When Rb2Na2CdBi2 in R-3m is calculated with PBE, the net magnetization is 0.0 Bohr magnetons per atom.